[r2SCAN meta-GGA] SrTaF7 [P21/m] (remark: without LO-TO splitting): maximum zone-center phonon frequency (no LO-TO splitting) = 661 cm^-1
[HSE06 hybrid DFT] NaHgSbSe4 [I-4], at the lattice parameters of NaHgSbS4: lowest optical phonon frequency at Γ (imaginary shown as negative) = 29.41 cm^-1
[HSE06 hybrid DFT] rutile stannic oxide [P42/mnm], N_O-Nb_Sn complex (remark: N_O–Nb_Sn(+6) may not be converged; the host may rearrange around N_O–Nb_Sn(+6); N_O(+5) can rearrange into a lower defect; N_O(+5) may not be converged; the host may rearrange around N_O(+5)): binding energy for N_O••••• + Nb_Sn• → (N_O-Nb_Sn)•••••• (energy released on pairing) = -0.27 eV
[r2SCAN meta-GGA] Ca2C2I [P-1]: interband contribution to ε2 at 0.5 eV = 14, interband contribution to ε2 at 0.75 eV = 5.8, interband contribution to ε2 at 1 eV = 3.8, interband contribution to ε2 at 1.25 eV = 4.9, interband contribution to ε2 at 1.5 eV = 3.2, interband contribution to ε2 at 2 eV = 1.1
[r²SCAN+rVV10, from the Fermi surface] Ni2RhS4 [Imma]: average plasma frequency = 2.64 eV
[r2SCAN meta-GGA] La2RuIr3Ge4 [P-4m2]: small-sphere absorption in water over the 400–700 nm range = 17 μm²/μm³, small-sphere absorption in water over the 700–1350 nm range = 5.9 μm²/μm³
[r²SCAN with hybrid band edges] Zr0.7Ti0.3O1.71N0.19/4H-SiC (remark: a learned potential made the glass; this method failed a lab check: barrier for electrons): ΔEc (Zr0.7Ti0.3O1.71N0.19 relative to 4H-SiC) = -0.181 eV
[r²SCAN+rVV10] cubic LiBr(100) on tetragonal Ba2ZrO4(001): ideal work of separation (W_sep) = 0.457 J/m², minimum atom–atom distance between film and substrate = 1.80 Å, interfacial dipole energy = 1.04 eV